Crystal & Space group & System & Theory & Remark & Result \\
\hline
C$_{18}$H$_{16}$CdN$_{14}$O$_{2}$ & P$\bar{1}$ & (01$\bar{1}$)-oriented surface, top layer H$_{2}$N, then HN & r2SCAN+rVV10 & - & directionally averaged tensile surface stress 0.0 N/m \\
Zr2TaNb5S12 & P1 & - & DFT (PBEsol) & doubtful: the gap is so narrow that the bands may be inverted & hole conductivity effective mass (directional harmonic mean) 2.419 m_0 \\